GW (G0W0 from r2SCAN) gives CuAu-ordered GaAlAs2 a calculated bandgap of 2.1 eV.
r2SCAN meta-GGA predicts that the potassium gadolinium oxide K2GdO3 (space group P2/m, No. 10) has a largest atomic magnetic moment of 6.86 μB, a saturation magnetic polarisation Js of 0.00 T and an E(lowest non-FM order) − E(FM) of -4 meV per magnetic atom.
r2SCAN meta-GGA gives GeSiS4 (space group I-4, No. 82) a mean atomic volume of 23 Å³/atom.
DFT (PBEsol) gives cubic TiC ((111) biaxial strain, ε = +1%) (remark: doubtful) an average vF of 5.345 10⁵ m/s.
GFN1-xTB (tight binding) predicts that HfZrTi2S8 (space group Pm) (-1.2% biaxial strain in the (001) plane) (remark: doubtful: it relaxed to a cell whose proportions differ from the given one's by over 8%) has a hole conductivity effective mass (directional harmonic mean) of 0.868 m₀, a strain energy of 2.237 meV atom⁻¹ and an average in-plane stress (tensile positive) of -1.635 GPa.
r2SCAN meta-GGA gives ZnGeAsP (space group I212121, No. 24) a r2SCAN high-frequency relative permittivity of 11.80.
HSE03 gives L12 Pd3Sn (space group Pm-3m) a calculated bandgap of 0.0 eV.
DFT (PBE) gives LiMgN (space group Pnma) a mass per unit volume of 2.37 g/cc, a signed distance to the hull of all other phases (positive above) of -54 meV atom⁻¹ and an atomisation energy per atom of 3.43 eV per atom. Measurements on LiMgN (antifluorite type) find a density of 2.41 g/cm³.